At the hybrid DFT (HSE06) level, Hg1 I4 Li2 (I-42m) shows a calculated least direct gap of 3.02 eV, a calculated band gap with spin-orbit coupling of 2.69 eV and a calculated least direct gap with spin-orbit coupling of 2.69 eV. According to HISS, the (11-20) facet of Ba1 Be1 H1 P1 (P3m1) (film thickness 13.9 Å) has a surface electron affinity of 1.86 eV. According to DFT (r2SCAN), Am2 F8 Fr1 (C2/m) has a site moments (Am) of 5.00 μB. At the r2SCAN+rVV10 with HSE06 band edges level, P vacancy in K2Mg2AsP (P4mm) shows an emission width at 300 K (electron capture at charge +2) of 0.34 eV. At the DFT (r2SCAN) level, Co1 Ga1 Ir1 Ni1 (F-43m) shows a permittivity at 633 nm (ε1) of -10 and a permittivity at 633 nm (ε2) of 20. At the r2SCAN+rVV10 level, Au2 Sr3 (R-3) shows a bulk modulus of 32 GPa. According to r2SCAN+rVV10, Ba1 S3 Sr2 (Immm) has a distance to the next valence band of 0.00 eV. According to hybrid DFT (HSE06), the (001) surface of Pr(HF)(BF4)2F (P21/m) (ending in half a plane of F over F, from the bulk band edges) (remark: 4f levels left out) has a surface ionization energy of 12.48 eV. At the DFT (r2SCAN) level, Al1 O4 P1 (P-1) shows a density of 1.65 g/cm³. Experiment gives Al1 O4 P1 (trigonal, P3121) a density of 2.556 g/cm³ (single crystal, 298 K). At the r2SCAN+rVV10 and r2SCAN level, ordered Sn0.5Ge0.5Se (Pmc21) shows a largest shear thickness coupling k2 of 1.1 %, a largest clamped film e31f of 0.24 C/m² and a largest harvesting figure of 0.22 GPa. According to HSE06 + spin-orbit coupling, Au1 In1 S1 (P21/c) has a undoped conductivity over relaxation time (best conducting, 900 K) of 0.0044 ×10¹⁸ per Ω m s, a undoped conductivity over relaxation time (second, 900 K) of 0.0031 ×10¹⁸ per Ω m s and a undoped conductivity over relaxation time (third, 900 K) of 0.0025 ×10¹⁸ per Ω m s. At the r2SCAN+rVV10 level, the hexagonal LaZn5(0001)/bcc Ta(110) interface shows a work of separation of 3.80 J/m², a shortest distance across of 2.60 Å and a contact potential of -0.30 eV. According to PET-OMat-S (machine-learned potential), ordered AlP0.6Sb0.4 (R3m) ((10-10)-plane biaxial strain: -4.5%) has a lowest optical phonon at the zone centre (negative if imaginary) of 27.94 cm⁻¹. According to DFT (r2SCAN), HfNi5Pt6 (Cmmm) has a field gradient's asymmetry (Hf) of 0.60. According to r2SCAN+rVV10, Fm-3m Pd(111) on Pm-3m NdCd(111) has a work of separation of 3.73 J/m², a shortest distance across of 2.72 Å and a contact potential of 2.85 eV. According to MACE-MPA-0 (machine-learned potential), Ba2 Co1 O6 U1 (Fm-3m) has a volume of 15.2 Å³/atom. At the DFT (r2SCAN) level, the (101) facet of B4 Nb2 Ta1 (Immm) (B termination above Nb) shows an outer atoms move out from slab middle (B) of -0.15 Å. According to DFT (r2SCAN), a film of crystalline MoWC2 on a-HfO2, interfacial oxygen 2 nm⁻² (remark: a learned potential made the glass) has a work function of the parted electrode of 5.291 eV and a unrelaxed work of separation of 2.621 J/m². According to hybrid DFT (HSE06), Cl6 Hg1 K1 Pd1 (C2) has a sizes of the largest moments within atomic spheres (Pd) of 0.56 μB and a sizes of the largest moments within atomic spheres (Cl) of 0.14 μB. At the DFT-PBEsol level, the (001) surface of VMo2 (C2/m) (13.1 Å film) shows a work function of 4.65 eV. According to r2SCAN + spin-orbit coupling, hole transport in half-Heusler ScNiSb (remark: The undoped crystal's own electrons and holes change the coefficient by 10 μV/K or more up to 10¹⁹ per cm³ at 600 K and up to 10²⁰ at 900 K, and the second set's often at heavier doping and lower temperature too. Those values hang on the gap, and on giving electrons and holes the same relaxation time. HSE06 gives these bands a gap of 0.35 eV) has a Seebeck coefficient at 900 K (doping 1e+18 per cm³) of 34 μV/K, a Seebeck coefficient at 900 K (doping 1e+19 per cm³) of 74 μV/K, a Seebeck coefficient at 900 K (doping 1e+20 per cm³) of 220 μV/K and a Seebeck coefficient at 900 K (doping 1e+21 per cm³) of 107 μV/K. At the hybrid DFT (HSE06) level, B8 AlAs (+2% uniaxial deformation along [0001]) shows a lowest optical phonon at the zone centre (negative if imaginary) of 156.0 cm⁻¹. At the DFT (r2SCAN) level, Al1 K3 O3 (C2/m) shows an electronic permittivity by r2SCAN of 2.60. According to GLLB-SC, Ca1 Pb1 Sn1 Sr1 Te4 (P2/m) (+3% uniaxial deformation along [010]) has a hole mass (harmonic mean over directions) of 0.379 m_e.